Simulation summary

With PET-OMat-S (machine-learned potential), we obtain for Pd₈Ta in I4/mmm (remark: without LO-TO splitting) a top optical phonon of 204 cm-1.

Calculations on LuNi2B2 in C2/c with r2SCAN yield a volume of 12 Å³/atom.

With r2SCAN+rVV10, we obtain for C12H16F4O4 in P-1 a bulk over shear modulus of 1.65, a longitudinal sound speed of 3.92 km/s, a transverse sound speed of 2.27 km/s, a mean sound speed of 2.52 km/s, a Debye temperature of 372 K and a minimum lattice thermal conductivity of 1.2 W/(m K).

Calculations on As₃PuZn₃ in R3̄ with r2SCAN yield an electron mass (in the ab plane) of 14 m_e and an electron mass (along c) of 11 m_e.